compound & space group & theory & net moment [μB per formula unit] \\
\hline
Al1 Ta1 Te1 & P4/nmm, No. 129 & DFT-PBEsol & 0.00 \\